First-principles data

Ta2MoO8 in Cmm2
functional: GGA-PBEsol
lowest optical phonon at the zone centre (negative if imaginary): -302.8 cm⁻¹
mean electronic relative permittivity: 6.146
long-wavelength refractive index (mean over directions): 2.479

Fe3MoO6 in Ia-3
functional: r2SCAN+U
density: 5.27 g/cm³

Fe2P2O7 in C2/m, +1% uniaxial strain along [010], other dimensions held
functional: DFT-LDA
largest spin moment on one atom: 3.594 μB
energy relative to the unstrained cell: 0.596 meV/atom
uniaxial stress, positive in tension: 1.756 GPa

Rh4Zn2GaSn in P4/mmm
functional: r2SCAN meta-GGA
mean Bader basin volume (Rh): 16.6 Å³
mean Bader basin volume (Zn): 10.6 Å³
mean Bader basin volume (Ga): 11.3 Å³
mean Bader basin volume (Sn): 14.3 Å³

CuAu4Ge in C2/m
functional: r2SCAN meta-GGA
reflectance (450 nm): 62 %
reflectance (550 nm): 65 %
reflectance (633 nm): 67 %
reflectance (650 nm): 68 %

La3Pd7Ga2 in I4/mmm
functional: r2SCAN meta-GGA
field gradient Vzz (Ga): -3.45 ×10²¹ V/m²
field gradient's asymmetry (Ga): 0.00
quadrupole coupling size (Ga): 14.2 MHz
highest NQR line (Ga): 7.12 MHz

Ca5Se4Te in I4/m
functional: r2SCAN+rVV10
remark: doubtful
mean electron mass: 0.38 m_e

Ca2CdCl6 in C2/m
functional: r2SCAN+rVV10
hole density of states mass: 7.8 m_e
effective density of valence states at 300 K: 5.4e+20 per cm³
distance to the next valence band: 0.02 eV

CaBiCr2O8 in F222
functional: r2SCAN+U
plasma frequency: 0.43 eV
rms Fermi velocity: 0.97 ×10⁵ m/s
resistivity times mean free path: 308 ×10⁻¹⁶ Ω m²
lowest plasma frequency: 0.37 eV
highest plasma frequency: 0.52 eV
resistivity times mean free path along best axis: 266 ×10⁻¹⁶ Ω m²

NaVO2F2 in P2_1, substitutional Si on the vanadium site
functional: r2SCAN with HSE06 band edges
zero phonon line (hole capture at charge -1): 2.73 eV

LaYIn2Se4 in P2/m
functional: r2SCAN+rVV10
hole mass (normal to the ab plane): 0.17 m_e
hole mass (along b): 0.41 m_e
hole mass (along a): 0.41 m_e

BiSnBS4 in P2_1
functional: r2SCAN+rVV10
field gradient Vzz (B): 2.69 ×10²¹ V/m²
field gradient's asymmetry (B): 0.03
quadrupole coupling size (B): 2.64 MHz
highest NQR line (B): 1.32 MHz

SrCa5O6 in C2/m
functional: SevenNet-l3i5+D3(BJ) (machine-learned potential)
energy of formation: -3.05 eV/atom

CaPd4P2 in Cmmm
functional: r2SCAN meta-GGA
permittivity at 633 nm (ε1): -4.1
permittivity at 633 nm (ε2): 15

B2 IrGa, p-type transport
functional: r2SCAN + spin-orbit coupling
remark: The undoped crystal's own electrons and holes change the coefficient by 10 μV/K or more up to 10²¹ per cm³ at 300 K, up to 10²¹ at 600 K and up to 10²¹ at 900 K, and the second set's often at heavier doping and lower temperature too. Those values, of which some even have their sign reversed, hang on the overlap, and on giving electrons and holes the same relaxation time
highest power factor over relaxation time (300 K): 0.0055 ×10¹⁰ W/(m K² s)

MgPdCuIn in F-43m
functional: r2SCAN meta-GGA
unscreened plasma energy of free electrons: 8.19 eV
lowest plasmon: 2.22 eV
width of clear window above plasmon: 0.00 eV
plasmonic quality −ε1/ε2 at 633 nm: 2.9
sunlight absorbed by an opaque piece: 24 %
daylight through a 10 nm film: 62 %